{"compound": "YIrB2", "space_group": "Pnma", "method": "r2SCAN", "calculated band gap [eV]": 0.00}
{"compound": "Li1 Pd1 S1", "space_group": "P4/nmm", "method": "r2SCAN", "largest atomic moment [μB]": 0.65, "magnetisation [T]": 0.24, "size of the spin polarisation at Fermi level [%]": 77, "lead of parallel spins over the best other order [meV per magnetic atom]": 5.6}